1. LaMgCuAu (F-43m): r2SCAN nearest neighbours (La–Au) 3.05 Å, nearest neighbours (La–Cu) 3.05 Å, nearest neighbours (Mg–Cu) 3.05 Å
2. CsBeF₃ (Pnma): r2SCAN gap slope with pressure 259 meV/GPa, theoretical gap slope with log volume -4.72 eV, theoretical least direct gap slope with log volume -5.36 eV, hydrostatic bulk modulus 18.2 GPa
3. Ru₂CoPt₄Ti (P4/mmm): PET-OMat-S (machine-learned potential) (remark: not the ground state) volume 14.5 Å³ per atom
4. La₄As₃P (Cmmm): r2SCAN+rVV10 bulk modulus 73 GPa
5. MgZn₂Cl₆ (C2/m), on the lattice of MgCd2Cl6: HSE06+D3(BJ) theoretical smallest direct gap 5.338 eV
6. CaCuSn₂ (Cmcm): r2SCAN mean interband ε2 from 800 to 2500 nm 18
7. NaKS (P4/nmm): HSE06 theoretical band gap 2.71 eV
8. Pd₅Bi (Cmme), +0.75% uniaxial strain along [100]: PBEsol volume 16.0 Å³ per atom
9. Pt₉AuSn₂ (P4/mmm), +3% biaxial strain in the (001) plane: HSE06 volume 16.2 Å³ per atom
10. vacancy-ordered double perovskite Cs₂TeCl₆ (Fm-3m), n-type carriers: HSE06 + SOC Seebeck coefficient at 300 K (doping 1e+18 per cm³) -584 μV/K, Seebeck coefficient at 300 K (doping 1e+19 per cm³) -387 μV/K, Seebeck coefficient at 300 K (doping 1e+20 per cm³) -201 μV/K, Seebeck coefficient at 300 K (doping 1e+21 per cm³) -65 μV/K
11. Zn₂Sn₃Sb₂O₁₃ (P-1): r2SCAN theoretical least direct gap 1.15 eV
12. ZnCoON (P4/nmm): r2SCAN shifted to the HSE06 gap refractive index at long wavelengths 2.69, electronic permittivity 7.21, refractive index at 589 nm 3.08, birefringence at long wavelengths 0.207, birefringence at 589 nm 0.257, onset of direct absorption at 1 per μm 2.47 eV